LuScInN3 in I4mm; r2SCAN; harmonic average of the effective mass of holes over crystal directions 0.368 m_e
NaCl-type tin arsenide; PBEsol; electron-phonon-coupling-weighted log-average phonon energy 13.8 meV; λL (clean limit) 27 nm; coherence length ξ of the defect-free superconductor 1931 nm; electron–phonon coupling constant times mean square phonon energy 104 meV²